First-principles data

According to PET-OMAD-S (machine-learned potential), Pt3Cd2Cu (P-3m1) has a unit cell volume of 93.62 Å³ and a number of formula units Z of 1.
At the r2SCAN0 level, Zn$_8$Ti$_7$TaF$_{48}$ (R$\bar{3}$) shows a unit cell volume (hexagonal axes, Z = 3) of 2519 Å³ and a volume per atom of 13.12 Å³.
At the r2SCAN meta-GGA level, In$_2$(CN$_2$)$_3$ (R$\bar{3}$c) shows a unit cell volume (hexagonal axes, Z = 6) of 930.6 Å³ and a volume per atom of 14.10 Å³.
At the PBE+D3(BJ) level, W$_3$MoSe$_3$S$_3$Te$_2$ (Pm) shows a unit cell volume of 240.8 Å³, a number of formula units Z of 1 and a volume per atom of 20.07 Å³.
At the PET-OMat-S (machine-learned potential) level, NbSi$_2$C$_3$ (Imm2) shows a unit cell volume (Z = 2) of 140.7 Å³.
According to PET-OMAD-S (machine-learned potential), LaScLu$_2$S$_6$ (Pmn2$_1$) has a unit cell volume of 443.1 Å³ and a number of atoms in the cell of 20.
At the DFT (PBEsol) level, GaAl$_5$P$_6$ (Pm) shows a unit cell volume (12 atoms) of 245.0 Å³ and a volume per atom of 20.42 Å³.
According to HSE06 hybrid DFT, Ir$_4$In$_3$Sn$_3$ (P2/m) has a unit cell volume of 192.8 Å³ and a number of atoms in the cell of 10.
At the DFT (PBEsol) level, Sr2HfO3F2 (P4/nmm) shows a unit cell volume (Z = 2) of 243.2 Å³.
According to r2SCAN meta-GGA, LiPdS (P4/nmm) has a unit cell volume (Z = 2) of 94.68 Å³ and a volume per atom of 15.78 Å³.
At the r2SCAN+rVV10 level, C21H16OS (P-1) shows a unit cell volume of 766.7 Å³, a number of atoms in the cell of 78 and a volume per atom of 9.830 Å³.
According to PW91, Sc$_3$PbC (Pm$\bar{3}$m) has a unit cell volume (5 atoms) of 94.96 Å³ and a volume per atom of 18.99 Å³.
According to vdW-DF3-opt2, manganese phosphorus triselenide (R$\bar{3}$) has a unit cell volume (hexagonal axes, 30 atoms) of 681.6 Å³ and a volume per atom of 22.72 Å³.
According to r2SCAN+rVV10, Ba$_2$CaSb$_2$ (Ibam) has a unit cell volume (20 atoms) of 831.6 Å³.
According to r2SCAN meta-GGA, K3LiGe2Si2 (Pnma) has a unit cell volume of 920.3 Å³ and a number of atoms in the cell of 32.
According to r2SCAN meta-GGA, 2H-AuAlO$_2$ has a unit cell volume (8 atoms) of 89.02 Å³.
According to r2SCAN meta-GGA, RuRh (Pmma) has a unit cell volume of 54.40 Å³ and a number of atoms in the cell of 4.
According to r2SCAN meta-GGA, NiRh$_2$IrAl$_4$ (R$\bar{3}$m) has a unit cell volume (hexagonal axes, Z = 3) of 312.5 Å³.
According to r2SCAN+D3(BJ), Re$_4$S$_3$Se$_4$Te (Cm) has a unit cell volume of 478.6 Å³ and a number of formula units Z of 2.
According to r2SCAN meta-GGA, HfPd (Cmcm) has a unit cell volume of 147.8 Å³ and a number of formula units Z of 4.
According to r2SCAN+rVV10, TlMgBr$_3$ (R$\bar{3}$) has a unit cell volume (hexagonal axes, Z = 6) of 948.6 Å³.
According to r2SCAN+U, Na2MgCo3O8 (C2/m) has a unit cell volume of 307.7 Å³ and a number of atoms in the cell of 28.
According to DFT (PBEsol), In$_3$GaAl$_4$O$_{12}$ (R3) has a unit cell volume (hexagonal axes) of 598.7 Å³ and a number of formula units Z of 3.
At the HSE06 hybrid DFT level, Zr3Ru3Ge2Si (P-62m) shows a unit cell volume (Z = 1) of 144.4 Å³.
At the r2SCAN meta-GGA level, TiSnO$_4$ (Cmm2) shows a unit cell volume (Z = 2) of 135.6 Å³.
At the r2SCAN+rVV10 level, La2UTe4 (I-42d, no. 122) shows a unit cell volume (Z = 4) of 881.4 Å³.
According to AM05, YIn4N5 (I4/mmm) has a unit cell volume (20 atoms) of 263.7 Å³.
At the r2SCAN meta-GGA level, Cu$_2$CdSiSeS$_3$ (P1) shows a unit cell volume of 159.9 Å³ and a number of formula units Z of 1.
According to r2SCAN meta-GGA, Pd$_3$Au$_2$AgIn$_2$ (R3m) has a unit cell volume (hexagonal axes) of 409.7 Å³ and a number of atoms in the cell of 24.
According to HSE06 hybrid DFT, Ga$_5$N$_2$P$_2$As (R3m) has a unit cell volume (hexagonal axes, 30 atoms) of 510.8 Å³.
At the r2SCAN meta-GGA level, BaSrH$_3$NSe$_6$ (P$\bar{6}$2c) shows a unit cell volume of 561.2 Å³ and a number of formula units Z of 2.
According to PET-MAD-S 1.6 (machine-learned potential), ordered MgS$_{0.4}$Se$_{0.4}$Te$_{0.2}$ (I4mm) has a unit cell volume of 416.7 Å³, a number of atoms in the cell of 20 and a volume per atom of 20.83 Å³.